First-principles data

crystal; symmetry; theory; lightness (L*); a* coordinate in CIELAB color space; colour coordinate b*; chroma in the CIE L*a*b* colour space
AlPt2Zr2; P4/mbm; r2SCAN; 78; 1; 1; 1
ReCl6; R-3; r2SCAN+rVV10; 68; -7; 4; 8
Hf6RhSb2; P-62m; r2SCAN; 77; 1; 2; 3
SrCaInGa; F-43m; r2SCAN; 81; 13; 0.00; 13
VRh2Cu; Fm-3m; r2SCAN; 87; -3; 0.00; 3
AlAuHf2; P4/mmm; r2SCAN; 78; 0.00; 4; 4
LiSr2Ge3; Fmmm; r2SCAN; 69; 1; -1; 1
AgPdScY; F-43m; r2SCAN; 76; -6; 33; 33
Al5Ca2Zn12; R-3m; r2SCAN; 89; 0.00; -1; 1
Be6Cu6Ti; Immm; r2SCAN; 83; 0.00; 9; 9
Ga2InPt; Cmcm; r2SCAN; 86; -1; 3; 3
Nb2PtZn; Pmmm; r2SCAN; 79; 1; 2; 2
Cu3Au3Ga2; R32; r2SCAN; 88; -1; 6; 6
Ca2Mg3Ni2; C2/m; r2SCAN; 82; 2; -3; 3
Ag8In3Y; P3m1; r2SCAN; 90; -1; 3; 3
Na2HfReO6; I4/m; r2SCAN; 35; -4; -18; 19